{"compound": "Ni₆ZnAl₅", "space_group": "#65", "method": "DFT (r2SCAN)", "mean Bader basin volume (Ni) [Å³]": 16.7, "mean Bader basin volume (Zn) [Å³]": 11.4, "mean Bader basin volume (Al) [Å³]": 5.8}